Mg on Si's site next to interstitial H in alpha-quartz SiO2 (space group P3221) was studied in DFT (r2SCAN) (remark: Mg_Si–H_i(-3) is lower with its parts further apart; the host may rearrange around Mg_Si–H_i(-3); Mg_Si–H_i(-3) may not be converged), where its metastable transition level above valence band (-2/-3) equals 5.43 eV.
Within DFT (r2SCAN), orthorhombic Pd₅Ga₂Al (space group Pbam) is found to have a formation energy of -0.70 eV per atom.
Within DFT (r2SCAN), a (201) slab of monoclinic MgZr₄O₉ (space group C2/m) (remark: may be polar) is found to have a surface energy of 1.36 J/m².
orthorhombic Mg₅Ni₆Al (space group Immm) was studied in DFT (r2SCAN), where its plasma frequency equals 5.43 eV, its rms Fermi velocity equals 6.84 ×10⁵ m/s, its resistivity times mean free path equals 12.5 ×10⁻¹⁶ Ω m², its lowest plasma frequency equals 5.21 eV, its highest plasma frequency equals 5.55 eV and its resistivity times mean free path along best axis equals 11.9 ×10⁻¹⁶ Ω m².
tetragonal Fe₄HfSi₃ (space group P4/mmm) (-2% biaxial strain in the (001) plane) was studied in hybrid DFT (HSE06), where its lowest optical phonon at the zone centre (negative if imaginary) equals 179.2 cm⁻¹.
orthorhombic Ti₆Fe₅Cu (space group Immm) was studied in DFT (r2SCAN), where its nearest neighbours (Ti–Fe) equals 2.57 Å and its nearest neighbours (Ti–Cu) equals 2.63 Å.
tetragonal Y₅IrPd₄ (space group P4/mmm) was studied in DFT (r2SCAN) (remark: metallic, and in good metals electrons carry most of the heat), where its bulk over shear modulus equals 3.03, its longitudinal sound speed equals 4.21 km/s, its transverse sound speed equals 2.01 km/s, its mean sound speed equals 2.27 km/s, its Debye temperature equals 244 K and its minimum lattice thermal conductivity equals 0.60 W/(m K).
Within DFT (r2SCAN), monoclinic Ba₃Sr₂Au₂ (space group C2/m) is found to have an elastic constant (C46) of -0.6 GPa.